According to DFT (r2SCAN), monoclinic SnCu2O3 (space group C2/m) has a net magnetic moment of 0.00 μB/formula unit.

According to DFT (r2SCAN), tetragonal ScNdAs (space group I4/mmm) (remark: doubtful: the cell isn't fully relaxed; another spin order may be lower) has a total magnetic moment of 4.98 μB/formula unit.

At the DFT (r2SCAN) level, monoclinic Fe3MnY4O12 (space group P21/c) shows a net moment of 4.0 μB/formula unit.

At the DFT (LDA) level, hexagonal BiCuTi (space group P63/mmc) shows a total magnetic moment of 0.47 μB/formula unit.

At the DFT-PBEsol level, CaMnC2O6 (space group R-3) (remark: other calculations of this phase find no net moment) shows a net magnetic moment per f.u. of 5.0 Bohr magnetons.

According to r²SCAN+rVV10, orthorhombic germanium selenide has a magnetic moment per formula unit of 0.00 μB.

According to DFT (r2SCAN), orthorhombic NiCo2Mn2GeSb (space group Pmn21) has a total magnetic moment per formula unit of 9.2 μB.

According to DFT (LDA), orthorhombic InNiTi (space group Amm2) has a total spin moment of 0.36 μB per formula unit.

At the DFT (r2SCAN) level, B2 FeCo (space group Pm-3m) shows a total magnetic moment of 4.86 μB per formula unit.

According to DFT (r2SCAN), Nb2Fe3Al (space group P63/mmc) has a magnetic moment per formula unit of 0.00 μB.

According to r²SCAN+rVV10, tetragonal ScLa3Sb3 (space group I4/mmm) (remark: the magnetic order is undecided) has a magnetic moment of 0.00 μB/formula unit.

At the r²SCAN+rVV10 level, tetragonal CuTiGe (space group I4/mmm) shows a magnetic moment of 0.00 μB per formula unit.

According to r²SCAN+rVV10, Sr2PtIn2As3 (space group P-6m2) has a total spin moment of 0.00 μB per formula unit.

At the r²SCAN+U+rVV10 level, Cs3Co2Cl9 (space group P-3m1) shows a magnetic moment of 4.00 μB per formula unit.

According to r²SCAN+rVV10, monoclinic AlNOF4 (space group P21) has a magnetic moment of 0.00 μB per formula unit.

According to DFT (r2SCAN), orthorhombic VScO3 (space group Ibca) (remark: the magnetic order is undecided) has a magnetic moment of 2.0 μB per formula unit.

According to DFT (r2SCAN), monoclinic TaMn2Ba4SbO11F (space group Cm) has a net moment per formula unit of 0.00 μB.

According to DFT (LDA), cubic WFePb2O6 (space group Fm-3m) has a magnetic moment per formula unit of 4.0 μB.

At the r²SCAN+U level, orthorhombic V2ZrO5 (space group Cmc21) shows a magnetic moment of 0.00 μB/formula unit.

At the DFT-PBEsol level, rhombohedral MoZnF6 (space group R-3) shows a net moment of 2.0 μB/formula unit.

According to HSE06+D3, Cu3PSe4 (space group I-42m) has a magnetic moment per formula unit of 0.00 μB.

According to r²SCAN+rVV10, cubic scandium oxide has a total magnetic moment of 0.00 μB per formula unit.

According to DFT (r2SCAN), orthorhombic sodium chromate (space group Fddd) has a net moment of 0.00 μB/formula unit.

According to DFT (r2SCAN), orthorhombic CrW2V3 (space group Cmmm) has a magnetic moment of 0.00 μB per formula unit.

At the DFT (r2SCAN) level, hexagonal La4SrSi3O13 (space group P63) shows a total spin moment of 0.00 μB/formula unit.

At the DFT-PBE level, orthorhombic iron oxychloride (space group Pmmn) shows a total magnetic moment of 0.00 μB per formula unit.

According to AM05, Ru2FeNiAl4 (space group P4mm) (remark: another spin order may be lower) has a total magnetic moment of 1.15 μB per formula unit.

At the AM05 level, cubic Ni3MgC (space group Pm-3m) shows a magnetic moment per formula unit of 0.00 μB.

According to r²SCAN+rVV10, monoclinic SbAsSe3 (space group P21/c) has a total magnetic moment of 0.00 μB per formula unit.

According to hybrid DFT (HSE06), cubic Fe5Zr (space group F-43m) has a total spin moment per formula unit of 12.24 μB.

At the DFT (r2SCAN) level, orthorhombic Al3La2Si (space group Pmm2) shows a net magnetic moment of 0.00 μB per formula unit.

At the DFT (r2SCAN) level, tetragonal CuTiSiH (space group P4/nmm) shows a total magnetic moment of 0.00 μB per formula unit.